First-principles data

According to r2SCAN, Ce2PdGa12 (space group P4/nbm) has a states at the Fermi level of 0.31 per eV per atom.

At the r2SCAN+U+rVV10 level, Sn₂MnBaF₈ (space group P1̄, triclinic) shows a largest spin moment within a sphere of 4.19 μB.

According to r2SCAN+U+rVV10, BiCu3O2(SeO3)2I (space group Pmmn) has a mean Bader charge (Bi) of 2.08 e, a mean Bader charge (Cu) of 1.19 e, a mean Bader charge (Se) of 2.07 e, a mean Bader charge (I) of -0.59 e and a mean Bader charge (O) of -1.15 e.

At the rev-vdW-DF2 level, Y₆C₃SeS₂ (space group C2/m, monoclinic) shows a volume of 19.1 Å³/atom.

According to r2SCAN+rVV10, CrHf3Se8 (space group R-3m) (at 300 K) (remark: metallic, and in good metals electrons carry most of the heat; the lattice part leaves out scattering by electrons, so may be too high) has a lattice thermal conductivity (a) of 7.4 W/(m K), a lattice thermal conductivity (b) of 7.4 W/(m K) and a lattice thermal conductivity (c) of 1.6 W/(m K).

At the r2SCAN level, a (1 0 0)-oriented surface of Al₄Ga₃MgBa₂ (space group P4̄m2, tetragonal) (BaGa₂Al₂ termination above BaMgGaAl₂) shows a work function of 3.45 eV.

At the HSE06 level, Pb₂SrSeS₂ (space group Immm, orthorhombic) shows a theoretical least direct gap of 2.11 eV.

According to r2SCAN, YZr4Rh5 (space group P4/mmm) has a wavelength (dip in reflectance) of 480 nm and a reflectance (dip in reflectance) of 35 %.

At the r2SCAN level, a (0 0 1)-oriented surface of Rb₂LiLaB₂O₆ (space group P2₁/c, monoclinic) (BO termination above Rb) shows a surface energy of 0.84 J/m2.

According to HSE06 with spin–orbit coupling, Au₂TeS (space group Cm, monoclinic) has a undoped carriers of each sign (300 K) of 2.4e+19 per cm³, a undoped carriers of each sign (600 K) of 4.8e+19 per cm³ and a undoped carriers of each sign (900 K) of 8.4e+19 per cm³.

According to r2SCAN, TaSc₂N₃O (space group Immm, orthorhombic) has a theoretical smallest direct gap of 0.462 eV.

At the r2SCAN level, La11Cu4Zn9 (space group Cmmm) shows a nearest neighbours (Zn–Zn) of 2.84 Å, a nearest neighbours (Cu–Zn) of 2.86 Å, a nearest neighbours (La–Cu) of 2.96 Å and a nearest neighbours (La–Zn) of 3.22 Å.

According to r2SCAN, HfPd2Zn (space group Pmmn) has a volume of 15.8 Å³/atom.

At the r2SCAN level, the 119Sn Mössbauer spectrum of NiRh2Sn6 (space group P21/c) shows a mean isomer shift against CaSnO3 or SnO2 of 2.11 mm/s.

At the r2SCAN level, CeRuAsO (space group P4/nmm) shows a states at the Fermi level of 0.60 per eV per atom.

According to r2SCAN, Sc₆PoO₁₂ (space group R3̄, rhombohedral) has a field gradient Vzz (Sc) of -4.34 ×10²¹ V/m², a field gradient's asymmetry (Sc) of 0.58, a quadrupole coupling size (Sc) of 23.1 MHz, a highest NQR line (Sc) of 4.77 MHz, a field gradient Vzz (Po) of 8.07 ×10²¹ V/m² and a field gradient's asymmetry (Po) of 0.00.

According to r2SCAN, AlGaCr₄ (space group P4/mmm, tetragonal) has a magnetisation of 0.011 T and a spin polarisation at Fermi level of 32 %.

According to r2SCAN+U, CrCoTeO₆ (space group P3̄1c, trigonal) has a quadrupole coupling size (Cr) of 25.6 MHz, a highest NQR line (Cr) of 12.8 MHz, a field gradient Vzz (Te) of 4.01 ×10²¹ V/m², a field gradient's asymmetry (Te) of 0.00, a field gradient Vzz (O) of 8.86 ×10²¹ V/m² and a field gradient's asymmetry (O) of 0.86.

At the r2SCAN level, Mo₄Nd₂O₁₅ (space group P1̄, triclinic) shows a mean Bader basin volume (Nd) of 16.3 Å³, a mean Bader basin volume (Mo) of 10.6 Å³ and a mean Bader basin volume (O) of 16.6 Å³.

According to r2SCAN, Heusler InMnPd₂ has a bulk modulus of 138 GPa.

According to r2SCAN+rVV10, the AuSn₄(010)/BaSnO₃(100) interface (remark: this method failed a lab check: work of separation) has a work of separation of 0.88 J/m².

At the r2SCAN+rVV10 level, BiAg₂Sr₂Sb (space group P6̄m2, hexagonal) shows an elastic constant (C11) of 114 GPa, an elastic constant (C12) of 43.9 GPa, an elastic constant (C13) of 21.6 GPa, an elastic constant (C33) of 53.9 GPa and an elastic constant (C44) of 25.8 GPa.

According to DD-RSH-CAM, Sc₂TlRbS₄ (space group P6̄m2, hexagonal) has a theoretical smallest direct gap of 3.738 eV.

At the r2SCAN level, TcSn15Ge8Si7Te (space group P1) shows a net moment of 0.00 μB/atom.

According to r2SCAN, Ga₅PdZr (space group P4/mmm, tetragonal) has a width of hyperbolic range of 0.00 eV and a mean interband ε2 from 800 to 2500 nm of 33.

According to r2SCAN, Y2BiIrO8 (space group Cmmm) has a Neel temperature of 42 K, a mean field temperature of 63 K, a Curie Weiss temperature of -76 K, a magnon bandwidth of 18 meV, a fastest magnon speed of 8.9 km/s and a slowest magnon speed of 6.4 km/s.

At the r2SCAN+rVV10 level, Cu₄CoNb (space group F4̄3m, cubic) (+1.5% biaxial strain in the (001) plane) shows an energy relative to the unstrained cell of 5.637 meV/atom and a mean in-plane stress, positive in tension of 4.830 GPa.

According to r2SCAN, CuRbO (space group I4/mmm, tetragonal) has an elastic constant (C11) of 52.3 GPa, an elastic constant (C12) of 23.5 GPa, an elastic constant (C13) of 16.8 GPa, an elastic constant (C33) of 58.9 GPa, an elastic constant (C44) of 6.9 GPa and an elastic constant (C66) of 19.0 GPa.

According to r2SCAN, CeV2O5 (space group Cmcm) has a net moment of 0.00 μB/atom.

According to r2SCAN, RuMgRa₂O₆ (space group Fm3̄m, cubic) has a sizes of spin moments (with spin-orbit coupling, Ru) of 1.04 μB.

At the r2SCAN level, WNb₂O₆ (space group P4₂/mnm, tetragonal) shows a least plasma energy over polarisations of 3.50 eV, a ratio of the second-greatest to the greatest of the three principal plasma energies of 0.75, a share of sunlight that a flat surface absorbs of 49 %, a transmittance of daylight through a film 10 nm thick of 69 %, a plasmonic quality −ε1/ε2 at 633 nm of 0.79 and a reflectance at 633 nm of 43 %.

At the LDA level, Fe₃YLa₂Si₆ (space group C2/m, monoclinic) (remark: doubtful: it includes the strain energy of another functional's geometry) shows an energy of mixing from LaFeSi2 and YFeSi2 in the R-3m structure of 13.39 meV/atom.